According to r²SCAN, NiAs-type TiAs has a volume of the conventional unit cell (4 atoms) of 70.50 Å³. At the r²SCAN level, ScHfZr (space group Pmmn) shows a conventional cell volume (Z = 4) of 279.2 Å³ and a volume per atom of 23.27 Å³. According to EAM (force field), PdCu2Al3 (space group P4/mmm) (remark: doubtful: it relaxed to a cell whose proportions differ from the given one's by over 8%) has a conventional cell volume (Z = 1) of 91.41 Å³ and a volume per atom of 15.24 Å³. At the LDA level, InGaNSb (space group P3m1) shows a cell volume (Z = 1) of 83.93 Å³. According to AM05, Si3Fe (space group Fm-3m) has a conventional cell volume of 190.7 Å³ and a number of formula units Z of 4. At the LDA level, Ni (space group Fm-3m) shows a volume of the conventional unit cell of 40.32 Å³ and a number of atoms in the cell of 4. At the B3LYP level, sulvanite Cu3NbSe4 (space group P-43m) shows a unit cell volume (Z = 1) of 202.6 Å³ and a volume per atom of 25.33 Å³. According to r²SCAN, Ba2GaTaO6 (space group Fm-3m) has a volume of the unit cell (40 atoms) of 524.0 Å³.